First-principles data

ScZrCoNi (space group F-43m) by r2SCAN meta-GGA => energy above hull 59 meV/atom, cohesive energy 5.12 eV/atom, states at Fermi level 0.74 per eV per atom, unenhanced Sommerfeld coefficient 7.00 mJ/(mol K²), density 6.54 g/cm³
NiRh2B2 (space group C2/c) by r2SCAN meta-GGA => energy above hull 58 meV/atom, cohesive energy 5.90 eV/atom, states at Fermi level 0.54 per eV per atom, unenhanced Sommerfeld coefficient 6.30 mJ/(mol K²), density 9.52 g/cm³
CrFe4Al3 (space group P4/mmm) by r2SCAN meta-GGA => energy above hull 160 meV/atom, cohesive energy 4.18 eV/atom, states at Fermi level 0.61 per eV per atom, unenhanced Sommerfeld coefficient 11.52 mJ/(mol K²), density 6.07 g/cm³
MgHfCuAu (space group F-43m) by r2SCAN meta-GGA => energy above hull 33 meV/atom, cohesive energy 4.22 eV/atom, states at Fermi level 0.43 per eV per atom, unenhanced Sommerfeld coefficient 4.04 mJ/(mol K²), density 11.26 g/cm³, formation energy with spin-orbit coupling -0.398 eV/atom
Ga2CrTe4 (space group P-3m1) by r2SCAN+rVV10 => energy above hull 43 meV/atom, cohesive energy 3.21 eV/atom, states at Fermi level 0.35 per eV per atom, unenhanced Sommerfeld coefficient 5.81 mJ/(mol K²), density 5.65 g/cm³, formation energy with spin-orbit coupling -0.368 eV/atom
Ca3Ni8Pd (space group R-3m) by r2SCAN meta-GGA => energy above hull 0.0 meV/atom, cohesive energy 4.15 eV/atom, states at Fermi level 0.61 per eV per atom, unenhanced Sommerfeld coefficient 17.3 mJ/(mol K²), density 6.57 g/cm³
Ag2(O2)F3 (space group P-1) by r2SCAN meta-GGA => energy above hull 77 meV/atom, cohesive energy 2.84 eV/atom, states at Fermi level 0.07 per eV per atom, unenhanced Sommerfeld coefficient 1.19 mJ/(mol K²), density 5.20 g/cm³
RuSb2O6 (space group P4_2/mnm) by r2SCAN meta-GGA => energy above hull 92 meV/atom, cohesive energy 4.47 eV/atom, states at Fermi level 0.32 per eV per atom, unenhanced Sommerfeld coefficient 6.66 mJ/(mol K²), density 6.98 g/cm³, formation energy with spin-orbit coupling -1.302 eV/atom
Ba2RhCu (space group P6_3/mmc) by r2SCAN+rVV10 => energy above hull 0.0 meV/atom, cohesive energy 3.77 eV/atom, states at Fermi level 0.31 per eV per atom, unenhanced Sommerfeld coefficient 2.96 mJ/(mol K²), density 5.30 g/cm³
CaPd2Au (space group P4/mmm) by r2SCAN meta-GGA => energy above hull 8 meV/atom, cohesive energy 4.06 eV/atom, states at Fermi level 0.29 per eV per atom, unenhanced Sommerfeld coefficient 2.72 mJ/(mol K²), density 10.59 g/cm³, formation energy with spin-orbit coupling -0.634 eV/atom
Y2AgAu3Al4 (space group P-4m2) by r2SCAN meta-GGA => energy above hull 0.0 meV/atom, cohesive energy 4.28 eV/atom, states at Fermi level 0.41 per eV per atom, unenhanced Sommerfeld coefficient 9.6 mJ/(mol K²), density 8.39 g/cm³, formation energy with spin-orbit coupling -0.732 eV/atom
CuTiTaS4 (space group Imma) by r2SCAN meta-GGA => energy above hull 48 meV/atom, cohesive energy 5.23 eV/atom, states at Fermi level 0.45 per eV per atom, unenhanced Sommerfeld coefficient 7.42 mJ/(mol K²), density 5.56 g/cm³, formation energy with spin-orbit coupling -1.173 eV/atom
CrFe2Zn (space group Cmmm) by r2SCAN meta-GGA => energy above hull 207 meV/atom, cohesive energy 3.41 eV/atom, states at Fermi level 0.62 per eV per atom, unenhanced Sommerfeld coefficient 5.80 mJ/(mol K²), density 7.94 g/cm³
Ba8RhN2 (space group C2/m) by r2SCAN+rVV10 => energy above hull 75 meV/atom, cohesive energy 3.37 eV/atom, states at Fermi level 0.46 per eV per atom, unenhanced Sommerfeld coefficient 11.9 mJ/(mol K²), density 3.78 g/cm³
CoNi2RhIr (space group P2_1/m) by r2SCAN meta-GGA => energy above hull 43 meV/atom, cohesive energy 5.30 eV/atom, states at Fermi level 1.05 per eV per atom, unenhanced Sommerfeld coefficient 12.40 mJ/(mol K²), density 12.83 g/cm³, formation energy with spin-orbit coupling 0.017 eV/atom
WNi5Zn4 (space group P4/mmm) by r2SCAN meta-GGA => energy above hull 23 meV/atom, cohesive energy 3.90 eV/atom, states at Fermi level 0.40 per eV per atom, unenhanced Sommerfeld coefficient 9.4 mJ/(mol K²), density 10.34 g/cm³, formation energy with spin-orbit coupling -0.187 eV/atom
LiTi3N4 (space group Cmmm) by r2SCAN meta-GGA => energy above hull 17 meV/atom, cohesive energy 6.07 eV/atom, states at Fermi level 0.18 per eV per atom, unenhanced Sommerfeld coefficient 3.36 mJ/(mol K²), density 4.63 g/cm³
MgAuZn4 (space group F-43m) by r2SCAN meta-GGA => energy above hull 49 meV/atom, cohesive energy 2.00 eV/atom, states at Fermi level 0.37 per eV per atom, unenhanced Sommerfeld coefficient 5.22 mJ/(mol K²), density 8.79 g/cm³, formation energy with spin-orbit coupling -0.165 eV/atom
HfTiNbPt (space group P4mm) by r2SCAN meta-GGA => energy above hull 108 meV/atom, cohesive energy 6.35 eV/atom, states at Fermi level 0.77 per eV per atom, unenhanced Sommerfeld coefficient 7.28 mJ/(mol K²), density 12.13 g/cm³, formation energy with spin-orbit coupling -0.554 eV/atom
Sr2Pd4CuSb3 (space group P-4m2) by r2SCAN meta-GGA => energy above hull 14 meV/atom, cohesive energy 3.90 eV/atom, states at Fermi level 0.46 per eV per atom, unenhanced Sommerfeld coefficient 10.8 mJ/(mol K²), density 7.73 g/cm³, formation energy with spin-orbit coupling -0.746 eV/atom
Sc2Mg3Al3 (space group Pm) by r2SCAN meta-GGA => energy above hull 77 meV/atom, cohesive energy 3.24 eV/atom, states at Fermi level 0.51 per eV per atom, unenhanced Sommerfeld coefficient 9.68 mJ/(mol K²), density 2.59 g/cm³
Hf2Zn3Al (space group P63/mmc) by r2SCAN meta-GGA => energy above hull 1 meV/atom, cohesive energy 3.82 eV/atom, states at Fermi level 0.50 per eV per atom, unenhanced Sommerfeld coefficient 7.02 mJ/(mol K²), density 9.85 g/cm³, formation energy with spin-orbit coupling -0.360 eV/atom
SrCaPd (space group P2_1/c) by r2SCAN meta-GGA => energy above hull 25 meV/atom, cohesive energy 3.14 eV/atom, states at Fermi level 0.48 per eV per atom, unenhanced Sommerfeld coefficient 3.39 mJ/(mol K²), density 4.08 g/cm³
Pt2PdSb (space group P4/mmm) by r2SCAN meta-GGA => energy above hull 112 meV/atom, cohesive energy 4.71 eV/atom, states at Fermi level 0.90 per eV per atom, unenhanced Sommerfeld coefficient 8.52 mJ/(mol K²), density 15.56 g/cm³, formation energy with spin-orbit coupling -0.177 eV/atom
HfTi4S8 (space group R-3m) by r2SCAN meta-GGA => energy above hull 36 meV/atom, cohesive energy 5.39 eV/atom, states at Fermi level 0.49 per eV per atom, unenhanced Sommerfeld coefficient 15.2 mJ/(mol K²), density 4.27 g/cm³, formation energy with spin-orbit coupling -1.641 eV/atom
CoIrSi (space group Pnma) by r2SCAN meta-GGA => energy above hull 33 meV/atom, cohesive energy 5.96 eV/atom, states at Fermi level 0.47 per eV per atom, unenhanced Sommerfeld coefficient 3.33 mJ/(mol K²), density 12.66 g/cm³, formation energy with spin-orbit coupling -0.443 eV/atom
GdOs2B2 (space group Fddd) by r2SCAN meta-GGA => energy above hull 0.0 meV/atom, cohesive energy 7.04 eV/atom, states at Fermi level 0.29 per eV per atom, unenhanced Sommerfeld coefficient 3.40 mJ/(mol K²), density 12.64 g/cm³, formation energy with spin-orbit coupling -0.502 eV/atom
CoCrTe4 (space group P2/m) by r2SCAN+rVV10 => energy above hull 54 meV/atom, cohesive energy 3.36 eV/atom, states at Fermi level 0.50 per eV per atom, unenhanced Sommerfeld coefficient 7.14 mJ/(mol K²), density 7.09 g/cm³, formation energy with spin-orbit coupling -0.237 eV/atom
Sc6Pt2Ga (space group Immm) by r2SCAN meta-GGA => energy above hull 70 meV/atom, cohesive energy 5.07 eV/atom, states at Fermi level 0.78 per eV per atom, unenhanced Sommerfeld coefficient 16.56 mJ/(mol K²), density 6.41 g/cm³, formation energy with spin-orbit coupling -0.811 eV/atom
NiPdPtZn (space group I-4m2) by r2SCAN meta-GGA => energy above hull 41 meV/atom, cohesive energy 4.31 eV/atom, states at Fermi level 0.74 per eV per atom, unenhanced Sommerfeld coefficient 6.96 mJ/(mol K²), density 13.05 g/cm³, formation energy with spin-orbit coupling -0.324 eV/atom
Ca2Pt7CuP3 (space group I-4m2) by r2SCAN meta-GGA => energy above hull 7 meV/atom, cohesive energy 5.31 eV/atom, states at Fermi level 0.31 per eV per atom, unenhanced Sommerfeld coefficient 9.4 mJ/(mol K²), density 12.35 g/cm³, formation energy with spin-orbit coupling -0.821 eV/atom
Ni6Pd5Pt (space group Immm) by r2SCAN meta-GGA => energy above hull 48 meV/atom, cohesive energy 4.50 eV/atom, states at Fermi level 1.23 per eV per atom, unenhanced Sommerfeld coefficient 34.7 mJ/(mol K²), density 11.54 g/cm³, formation energy with spin-orbit coupling 0.007 eV/atom